compound & space group & method & result \\
\hline
Ba-Mg-In-Ga compound Ba$_2$Mg$_4$InGa$_3$ & P$\bar{4}$m2, #115 & r²SCAN & cell volume 269.3 Å³; number of atoms in the cell 10 \\
Cr2CoB2 & Immm & r²SCAN & unit-cell volume (Z = 2) 86.05 Å³ \\